First-principles data

Compound  Symmetry  Method  Result
BiCuS3  Pnma, no. 62  r2SCAN shifted to the HSE06 gap  computed E_onset − E_g 0.33 eV; optical absorption edge at 10 μm⁻¹ (direct transitions only) 1.52 eV; direct contribution to the absorption coefficient at 589 nm 44 per μm; theoretical maximum power conversion efficiency of a 0.5 μm thick solar cell from direct absorption 20.3 %
CoW(PO4)2  P21/m, no. 11  r2SCAN+U shifted to the HSE06 gap  computed E_onset − E_g 0.99 eV; optical absorption edge at 10 μm⁻¹ (direct transitions only) 4.42 eV; direct contribution to the absorption coefficient at 589 nm 0.14 per μm; theoretical maximum power conversion efficiency of a 0.5 μm thick solar cell from direct absorption 7.3 %
K2ReBr4F2  C2/m, no. 12  r2SCAN+rVV10 shifted to the HSE06 gap  computed E_onset − E_g 0.18 eV; optical absorption edge at 10 μm⁻¹ (direct transitions only) 3.35 eV; direct contribution to the absorption coefficient at 589 nm 0.00 per μm; theoretical maximum power conversion efficiency of a 0.5 μm thick solar cell from direct absorption 3.6 %
Tl2SrZrSe4  P2/m  r2SCAN+rVV10 shifted to the HSE06 gap  computed E_onset − E_g 1.08 eV; optical absorption edge at 10 μm⁻¹ (direct transitions only) 2.12 eV; direct contribution to the absorption coefficient at 589 nm 9.3 per μm; theoretical maximum power conversion efficiency of a 0.5 μm thick solar cell from direct absorption 7.0 %
MnTcO4F  C2/m  r2SCAN+U shifted to the HSE06 gap  computed E_onset − E_g 0.00 eV; optical absorption edge at 10 μm⁻¹ (direct transitions only) 2.85 eV; direct contribution to the absorption coefficient at 589 nm 0.00 per μm; theoretical maximum power conversion efficiency of a 0.5 μm thick solar cell from direct absorption 16.6 %
KBiGeS4  P21/c  r2SCAN shifted to the HSE06 gap with spin–orbit coupling  computed E_onset − E_g 0.15 eV; optical absorption edge at 10 μm⁻¹ (direct transitions only) 2.62 eV; direct contribution to the absorption coefficient at 589 nm 0.00 per μm; theoretical maximum power conversion efficiency of a 0.5 μm thick solar cell from direct absorption 14.1 %
CsMg4Sb3  P4/mmm, no. 123  r2SCAN+rVV10 shifted to the HSE06 gap  computed E_onset − E_g 1.05 eV; optical absorption edge at 10 μm⁻¹ (direct transitions only) 2.96 eV; direct contribution to the absorption coefficient at 589 nm 0.52 per μm; theoretical maximum power conversion efficiency of a 0.5 μm thick solar cell from direct absorption 13.7 %
PbAlPuO6  P-31c, no. 163  r2SCAN shifted to the HSE06 gap  computed E_onset − E_g 0.14 eV; optical absorption edge at 10 μm⁻¹ (direct transitions only) 2.41 eV; direct contribution to the absorption coefficient at 589 nm 0.00 per μm; theoretical maximum power conversion efficiency of a 0.5 μm thick solar cell from direct absorption 15.9 %
Pb2SeI2  R-3m  r2SCAN+rVV10 shifted to the HSE06 gap  computed E_onset − E_g 0.48 eV; optical absorption edge at 10 μm⁻¹ (direct transitions only) 2.75 eV; direct contribution to the absorption coefficient at 589 nm 0.44 per μm; theoretical maximum power conversion efficiency of a 0.5 μm thick solar cell from direct absorption 15.3 %
Cs2CrCl2F4  I4/mmm, no. 139  r2SCAN+U+rVV10 shifted to the HSE06 gap  computed E_onset − E_g 2.59 eV; optical absorption edge at 10 μm⁻¹ (direct transitions only) 5.05 eV; direct contribution to the absorption coefficient at 589 nm 0.00 per μm; theoretical maximum power conversion efficiency of a 0.5 μm thick solar cell from direct absorption 1.6 %
Tl3P11  Cm, no. 8  r2SCAN+rVV10 shifted to the HSE06 gap  computed E_onset − E_g 0.36 eV; optical absorption edge at 10 μm⁻¹ (direct transitions only) 1.46 eV; direct contribution to the absorption coefficient at 589 nm 23 per μm; theoretical maximum power conversion efficiency of a 0.5 μm thick solar cell from direct absorption 20.1 %
CsCu2AuS2  C2/m, no. 12  r2SCAN+rVV10 shifted to the HSE06 gap  computed E_onset − E_g 0.55 eV; optical absorption edge at 10 μm⁻¹ (direct transitions only) 2.99 eV; direct contribution to the absorption coefficient at 589 nm 0.00 per μm; theoretical maximum power conversion efficiency of a 0.5 μm thick solar cell from direct absorption 4.8 %
MgPdO3  R3c, no. 161  r2SCAN shifted to the HSE06 gap  computed E_onset − E_g 0.17 eV; optical absorption edge at 10 μm⁻¹ (direct transitions only) 2.58 eV; direct contribution to the absorption coefficient at 589 nm 0.00 per μm; theoretical maximum power conversion efficiency of a 0.5 μm thick solar cell from direct absorption 16.1 %
K4Rh3IrS8  R-3m, no. 166  r2SCAN shifted to the HSE06 gap  computed E_onset − E_g 0.13 eV; optical absorption edge at 10 μm⁻¹ (direct transitions only) 2.56 eV; direct contribution to the absorption coefficient at 589 nm 0.00 per μm; theoretical maximum power conversion efficiency of a 0.5 μm thick solar cell from direct absorption 17.1 %
Rb2K3RuO6  C2/m, no. 12  r2SCAN shifted to the HSE06 gap  computed E_onset − E_g 0.05 eV; optical absorption edge at 10 μm⁻¹ (direct transitions only) 1.50 eV; direct contribution to the absorption coefficient at 589 nm 0.00 per μm; theoretical maximum power conversion efficiency of a 0.5 μm thick solar cell from direct absorption 23.2 %
CaPu2Se4  I-42d, no. 122  r2SCAN shifted to the HSE06 gap  computed E_onset − E_g 0.13 eV; optical absorption edge at 10 μm⁻¹ (direct transitions only) 2.31 eV; direct contribution to the absorption coefficient at 589 nm 0.00 per μm; theoretical maximum power conversion efficiency of a 0.5 μm thick solar cell from direct absorption 16.3 %
Li8P2S  Immm  r2SCAN shifted to the HSE06 gap  computed E_onset − E_g 0.78 eV; optical absorption edge at 10 μm⁻¹ (direct transitions only) 3.83 eV; direct contribution to the absorption coefficient at 589 nm 0.00 per μm; theoretical maximum power conversion efficiency of a 0.5 μm thick solar cell from direct absorption 6.0 %
TaVIr2Ge2  Pm, no. 6  r2SCAN shifted to the HSE06 gap  computed E_onset − E_g 0.67 eV; optical absorption edge at 10 μm⁻¹ (direct transitions only) 2.18 eV; direct contribution to the absorption coefficient at 589 nm 5.3 per μm; theoretical maximum power conversion efficiency of a 0.5 μm thick solar cell from direct absorption 16.1 %
Sr2GeTe4  Ama2, no. 40  r2SCAN+rVV10 shifted to the HSE06 gap  computed E_onset − E_g 0.84 eV; optical absorption edge at 10 μm⁻¹ (direct transitions only) 2.33 eV; direct contribution to the absorption coefficient at 589 nm 1.6 per μm; theoretical maximum power conversion efficiency of a 0.5 μm thick solar cell from direct absorption 13.5 %
C18H10Cl2N2O2  P-1, no. 2  r2SCAN+rVV10 shifted to the HSE06 gap  computed E_onset − E_g 0.05 eV; optical absorption edge at 10 μm⁻¹ (direct transitions only) 1.96 eV; theoretical maximum power conversion efficiency of a 0.5 μm thick solar cell from direct absorption 19.1 %
Ca5MnP4  Cm, no. 8  r2SCAN shifted to the HSE06 gap  computed E_onset − E_g 0.01 eV; optical absorption edge at 10 μm⁻¹ (direct transitions only) 2.43 eV; direct contribution to the absorption coefficient at 589 nm 3.2 per μm; theoretical maximum power conversion efficiency of a 0.5 μm thick solar cell from direct absorption 22.1 %
Li2SiTe3  Cmc21, no. 36  r2SCAN+rVV10 shifted to the HSE06 gap  computed E_onset − E_g 0.40 eV; optical absorption edge at 10 μm⁻¹ (direct transitions only) 2.76 eV; direct contribution to the absorption coefficient at 589 nm 0.00 per μm; theoretical maximum power conversion efficiency of a 0.5 μm thick solar cell from direct absorption 12.1 %
TlMnVCl6  C2  r2SCAN+U+rVV10 shifted to the HSE06 gap  computed E_onset − E_g 0.08 eV; optical absorption edge at 10 μm⁻¹ (direct transitions only) 4.60 eV; direct contribution to the absorption coefficient at 589 nm 0.00 per μm; theoretical maximum power conversion efficiency of a 0.5 μm thick solar cell from direct absorption 13.9 %
NaLa2WO6  P21/c, no. 14  r2SCAN+U shifted to the HSE06 gap  computed E_onset − E_g 0.11 eV; optical absorption edge at 10 μm⁻¹ (direct transitions only) 3.32 eV; direct contribution to the absorption coefficient at 589 nm 0.046 per μm; theoretical maximum power conversion efficiency of a 0.5 μm thick solar cell from direct absorption 13.2 %